Computed values

We ran r2SCAN+rVV10 on Sb (Im-3m) and found that its permittivity at 633 nm (ε1) is -43 and its permittivity at 633 nm (ε2) is 30.